Simulation summary

We ran DFT-PBEsol on Fe3Be2Si3 (space group P4/mmm) and found that its crystal density is 5.77 g/cc, its E_hull (compound itself excluded from the hull) is 50 meV/atom and its electronic DOS g(EF) is 0.19 per eV per atom.